| Crystal | Space group | Functional | Result |
|---|---|---|---|
| IrNi4Ti | C2/m | DFT-r2SCAN | volume of the unit cell (12 atoms) 141.5 Å³ |
| ScFeCa2O6 | P2_1/c | r²SCAN+U | unit cell volume 224.2 Å³; number of atoms in the cell 20 |
| ZnHg3S2Se2 | Cmm2 | DFT-r2SCAN | unit cell volume (16 atoms) 415.9 Å³; volume per atom 25.99 Å³ |
| AgAu5 | P-1 | DFT-r2SCAN | cell volume V (6 atoms) 104.9 Å³ |